DFT results

* Mg3Zn3S2Se4 (Cm): MACE-MPA-0 (machine-learned potential) unit cell volume 580.9 Å³, number of atoms in the cell 24
* Al1 Ga1 O6 Sc2 (P-6m2, hexagonal): GGA-PBE unit cell volume 110.5 Å³, number of formula units Z 1
* BaLa2In2Se7 (Pbam): GGA-PBE unit cell volume (Z = 2) 680.9 Å³
* O6 Se2 Ti1 Zr3 (Pm, monoclinic): r²SCAN unit cell volume 182.1 Å³, number of atoms in the cell 12, volume per atom 15.18 Å³
* cubic Na2WO4: optB88-vdW unit cell volume (Z = 8) 768.9 Å³
* Cu3 Sb1 Se2 Te2 (C2, monoclinic): PET-OMAD-S (machine-learned potential) unit cell volume (16 atoms) 393.7 Å³
* Ag1 Cu2 P1 Se4 (I-42m, tetragonal): r²SCAN unit cell volume 347.8 Å³, number of formula units Z 2
* Mg2 Pd3 Sn2 (R3m, rhombohedral): DFT-LDA unit cell volume (hexagonal axes) 370.8 Å³, number of atoms in the cell 21
* Li1 P1 Sn1 (P3m1, trigonal): DFT-LDA unit cell volume 63.29 Å³, number of atoms in the cell 3, volume per atom 21.10 Å³
* corundum-type Ti2O3: MACE-MPA-0 (machine-learned potential) unit cell volume (hexagonal axes, Z = 6) 316.8 Å³
* Ga5PAsSb3 (R3m): GGA-PBEsol unit cell volume (hexagonal axes, 30 atoms) 768.7 Å³
* Cr2 Mo8 Nb1 Ta1 (C2/m, monoclinic): HSE unit cell volume 363.0 Å³, number of atoms in the cell 24
* Pd2 Pt8 Zr1 (C2/m, monoclinic): r²SCAN unit cell volume 343.9 Å³, number of atoms in the cell 22, volume per atom 15.63 Å³
* Bi1 Cl6 Cs1 Mn1 (P312, trigonal): PET-OMat-S (machine-learned potential) unit cell volume (Z = 1) 323.9 Å³
* Cd2 O4 Sn1 (C2/m, monoclinic): MACE-MPA-0 (machine-learned potential) unit cell volume 195.8 Å³, number of atoms in the cell 14
* Cu3 Sc1 Se3 (P-31m, trigonal): r²SCAN unit cell volume (14 atoms) 257.9 Å³